First-principles data

## Sr₄Bi₃ (I4̄3d)
PBEsol results
calculated bandgap energy: 0.0 eV

## Ni₃Al₂ (P4/mbm), P = 6 GPa
PBEsol results
volume: 12 Å³ per atom

## Al3O3(PO4) (R3m)
r²SCAN results
high-frequency dielectric constant ε_∞: 2.78
ionic dielectric constant ε_ion: 4.27
n: 1.67
birefringence: 0.009
reflectance in the transparent region below the gap: 0.062
electronic polarisability: 9.89 Å³ per formula unit

## Mg₃Nb₂O₈ (C2/m), 300 K
r²SCAN results
κ_L: 11 W m-1 K-1
phonon thermal conductivity of the isotopically pure crystal: 11 W m-1 K-1
phonon thermal conductivity for a grain size of 100 nm: 6.5 W m-1 K-1
thermal diffusivity α (lattice only): 4.1 mm²/s
C_V per unit volume: 2.59 MJ/(m³ K)
heat-capacity-weighted relative anharmonic linewidth (% of phonon frequency): 1.5

## Ca₂Ge₇O₁₆ (P4̄b2), Ca-site vacancy
r2SCAN with HSE06 band edges results
remark: further charges may be stable
number of unpaired electrons (q = +3): 1
number of unpaired electrons (q = +2): 0.00
number of unpaired electrons (q = +1): 1
number of unpaired electrons (q = 0): 0.00
number of unpaired electrons (q = -1): 1
number of unpaired electrons (q = -2): 0.00

## Y6TeO12 (R-3), interstitial H
r2SCAN with HSE06 band edges results
remark: further charges may be stable
charge-state transition level (+1/-1) referenced to the VBM: 3.47 eV
charge-state transition level (+1/-1) under the CBM: 1.28 eV

## BaLaAuTe₃ (Cmcm), (010)-oriented surface, Ba termination above 2 Te
r2SCAN+rVV10 results
surface relaxation Δz of the outer Ba atoms (relative to the slab center, outward positive): -0.63 Å

## Na2CeCu2Se4 (C2/m)
r²SCAN results
energy above the convex hull: 6 meV/atom
cohesion energy: 3.86 eV/atom
density ρ: 5.12 g/cc

## Ca₂CuRh₃O₈ (Cm)
r²SCAN results
pressure derivative of the band gap: 12.7 meV/GPa
calculated hydrostatic deformation potential of the gap (dE_g/dlnV): -1.47 eV
calculated derivative of the smallest direct gap with respect to ln V: -1.80 eV
relative change in magnetic moment per unit volumetric strain, (dM/M)/(dV/V): -0.22
B: 116 GPa

## Ba₂MgTe₃ (Pnma)
r2SCAN+rVV10 shifted to the HSE06 gap results
long-wavelength refractive index: 2.42
high-frequency dielectric constant ε_∞: 5.86
refractive index at 589 nm: 2.61
long-wavelength birefringence: 0.009
Δn(589 nm): 0.019
E_onset (direct absorption, α = 1/μm): 2.72 eV

## film of Fm3̄m BaS(100) on P2₁3 FeSi(100)
r2SCAN+rVV10 results
work of separation: 1.65 J m⁻²
closest atomic contact across the interface: 2.29 Å
interface dipole Δ: -1.71 eV

## La₂Rh₄ZnSi₃ (P4̄m2)
r²SCAN results
main component V_zz of the EFG tensor at La: -5.23 ×10²¹ V/m²
electric field gradient asymmetry η at the lanthanum nucleus: 0.52
abs(C_Q) for La: 26.0 MHz
highest La NQR frequency: 5.43 MHz
main component V_zz of the EFG tensor at Zn: 2.19 ×10²¹ V/m²
electric field gradient asymmetry η at the zinc nucleus: 0.00

## CdLa₂MnO₆ (R3), R3 atomic arrangement with 43% mixed pairs
HSE06 results
density ρ: 6.815 g/cc
nearest-neighbor distance averaged over all atoms: 2.034 Å
unit-cell parameter a: 5.809 Å
unit cell dimension c: 27.08 Å

## Fe₃Al₂B₂ (Cmmm)
r²SCAN results
volume: 10 Å³ per atom

## Sc₂Pt₂Zn₃ (C2/m)
r²SCAN results
ε_2^inter(0.5 eV): 83
ε_2^inter(0.75 eV): 55
ε_2^inter(1 eV): 35
ε_2^inter(1.25 eV): 28
ε_2^inter(1.5 eV): 21
ε_2^inter(2 eV): 15

## BaSr₃Ca₂S₆ (Cm)
HSE06 results
remark: doubtful
conduction-band effective mass: 0.42 m_e

## LuScO3 (P63/mmc), electrons
HSE06+SOC results
peak τ-scaled power factor σS²/τ at room temperature: 19 ×10¹⁰ W/(m K² s)
peak τ-scaled power factor σS²/τ at 600 K: 39 ×10¹⁰ W/(m K² s)
peak τ-scaled power factor σS²/τ at 900 K: 57 ×10¹⁰ W/(m K² s)

## Cs₃Sc₂CrTe₆ (C2/m)
r2SCAN+rVV10 results
⟨q_Bader⟩(Cs): 0.74 e
⟨q_Bader⟩(Sc): 1.72 e
⟨q_Bader⟩(Cr): 1.09 e
⟨q_Bader⟩(Te): -1.12 e

## BaSrCa₂Ge₂ (Pmn2₁)
r²SCAN results
lowest Γ-point phonon frequency excluding acoustic modes (imaginary reported as negative): 57.64 cm-1

## LaTi(PO4)2 (C2)
HSE06 results
magnitude of the largest Ti magnetic moment within atomic spheres: 0.69 Bohr magnetons

## stannite Cu2ZnSiS4 (I-42m)
vdW-DF2 results
lowest Γ-point phonon frequency excluding acoustic modes (imaginary reported as negative): 70.55 cm-1

## robinsonite (Pb₄Sb₆S₁₃)
r2SCAN+rVV10 results
b-axis hole mass m_h,b: 0.39 m_e
hole mass 2° off the ab-plane normal: 11 m_e
hole band mass in a direction inclined at 2° to [100]: 29 m_e

## Zr₂GaSi (P2₁/m)
r²SCAN results
ΔE_f: -0.9 eV/atom

## 2H-BaNiO₃, -1.5% equibiaxial strain in (101̄0)
HSE12s results
calculated bandgap energy: 3.5 eV